First-principles data

Task: estimate the r²SCAN result for Mn6FeCo (No. 123).
Answer: imaginary dielectric function ε2 (interband only) at 3 eV 17 and imaginary dielectric function ε2 (interband only) at 5 eV 6.8